[DFT (r2SCAN)] NpAm6O12 in No. 148, Np-237 Mossbauer data: δ(Np) relative to NpAl2 = -32 mm/s
[DFT (r2SCAN)] SrEu2NpO6 in No. 12, Np-237 Mossbauer data: δ(Np) relative to NpAl2 = -40 mm/s
[DFT (r2SCAN)] Ba2CrNpO6 in Fm-3m, 237Np Mössbauer spectrum: δ(Np) relative to NpAl2 = -38 mm/s
[r²SCAN+rVV10] Cs2PbNpS4 in No. 10, Np-237 Mossbauer data: δ(Np) relative to NpAl2 = -2 mm/s
[DFT (r2SCAN)] Li2PbNpCl8 in No. 2, Np-237 Mossbauer data: δ(Np) relative to NpAl2 = -4 mm/s
[DFT (r2SCAN)] TlGa2NpBr6 in P21/c, 237Np Mössbauer spectrum: δ(Np) relative to NpAl2 = 29 mm/s
[DFT (r2SCAN)] Ra2SrNpO6 in No. 14, Np-237 Mossbauer data: δ(Np) relative to NpAl2 = -63 mm/s